Simulation summary

trigonal MgCl$_{2}$ (0001) on top of trigonal GaPO$_{4}$ (0001)
functional: r2SCAN+rVV10
interfacial work of separation: 0.266 J/m^2
shortest film–substrate distance: 2.58 Å
interfacial dipole shift: -0.914 eV

cubic PtSn$_{2}$ (111) on top of hexagonal Hf (0001)
functional: r2SCAN+rVV10
interfacial work of separation: 2.80 J/m^2
shortest film–substrate distance: 2.70 Å
ΔΦ (PtSn$_{2}$ relative to Hf): -0.33 eV

tetragonal CuAlTe$_{2}$ (103) on top of tetragonal AgGaSe$_{2}$ (103)
functional: r2SCAN+rVV10
interfacial work of separation: 1.33 J/m^2
shortest cross-interface distance d$_{min}$: 2.40 Å
potential step due to the interface dipole: -0.24 eV

cubic Li (110) on top of cubic Cr (110), lattice match 2
functional: r2SCAN+rVV10
interfacial work of separation: 2.33 J/m^2
shortest film–substrate distance: 2.74 Å
ΔΦ (Li relative to Cr): -1.42 eV

P6/mmm YSi2(10-10) on F-43m TiCoSb(110)
functional: r2SCAN+rVV10
remark: this method failed a lab check: work of separation
interfacial work of separation: 2.57 J/m^2

hexagonal WN (10-10) on top of cubic TiN (100), lattice match 2
functional: r2SCAN+rVV10
interfacial work of separation: 1.56 J/m^2
shortest film–substrate distance: 2.11 Å
ΔΦ (WN relative to TiN): 2.21 eV

R-3m Ti5Al2C3(0001) on Im-3m Nb(111)
functional: r2SCAN+rVV10
interfacial work of separation: 3.73 J/m^2
shortest film–substrate distance: 2.66 Å
ΔΦ (Ti$_{5}$Al$_{2}$C$_{3}$ relative to Nb): 0.901 eV

SiC (110) (F-43m) on top of cubic SrN$_{2}$O$_{6}$ (110)
functional: r2SCAN+rVV10
interfacial work of separation: 1.17 J/m^2
shortest film–substrate distance: 1.49 Å
interfacial dipole shift: 1.53 eV